Simulation summary

a film of KLaO2(0001) (R-3m) on hafnium oxide (101) (P42/nmc) was studied in r2SCAN+rVV10, where its separation work equals 0.27 J/m^2, its shortest interatomic distance across the interface equals 3.14 Å and its interfacial dipole equals -0.81 eV. Within r2SCAN+SOC, monoclinic K3BAs2 (C2/c) is found to have a hole-band spin splitting of 0.00 meV, a valence-band linear Rashba/Dresselhaus spin-splitting coefficient of 0.00 eV Å, a spin splitting of the conduction band of 0.00 meV and a linear spin-splitting coefficient of the conduction band of 0.00 eV Å. rhombohedral Sr2ZnRhO6 (R-3) was studied in r2SCAN, where its second-order elastic constant C11 equals 184 GPa, its second-order elastic constant C12 equals 146 GPa, its second-order elastic constant C13 equals 109 GPa, its second-order elastic constant C33 equals 210 GPa, its second-order elastic constant C44 equals 41.2 GPa and its second-order elastic constant C14 equals 25.1 GPa. trigonal Cd3Be3S2Se4 (P3m1) was studied in PBEsol, where its lowest q = 0 optical phonon frequency ν_opt (minus sign if imaginary) equals 26.60 cm⁻¹. triclinic CoSbO2(PO4) (P1) was studied in r2SCAN+U+rVV10, where its mass density equals 5.04 g/cm³. Within r2SCAN, Ca2TiSe4 (Immm) is found to have a formation energy of -1.69 eV per atom. Within r2SCAN, pyrochlore Gd2Ge2O7 is found to have a max. atomic moment of 6.80 μ_B, a J_s of 0.00 T and a min(E_non-FM) − E_FM of -4 meV per magnetic atom. monoclinic Ba2NiPtO6 (P21/m) (NM calculation) was studied in r2SCAN+U, where its formation energy equals -1.84 eV per atom.